Within HSE06, SrAg₂Te₂ (C2/c) is found to have a unit-cell volume of 634.8 Å³ and a number of atoms in the cell of 20.
Within PBEsol, Si2CGe (Pmn21) is found to have a conventional cell volume (Z = 2) of 117.7 Å³.
Within Stillinger-Weber (force field), Cd₃ZnS₄ (Amm2) is found to have a conventional cell volume of 376.2 Å³ and a number of atoms in the cell of 16.
LaYSn₂ (Pm) was studied in vdW-DF3-opt1, where its volume of the unit cell (Z = 1) equals 115.8 Å³.
Co₅PdNi₂ (R3m) was studied in MACE-MPA-0 (machine-learned potential), where its volume of the unit cell (hexagonal axes, 24 atoms) equals 279.0 Å³.
Within r²SCAN+D3(BJ), Mg₂V₂IBr₇ (Cm) (remark: not the ground state) is found to have a unit-cell volume of 650.4 Å³ and a number of formula units Z of 2.
CuGePTe (R3m) was studied in HSE12s, where its volume of the unit cell (hexagonal axes, 12 atoms) equals 276.8 Å³.
Pb₂Cd₂S₃Se (R3m) was studied in r²SCAN, where its unit cell volume (hexagonal axes) equals 576.2 Å³ and its number of atoms in the cell equals 24.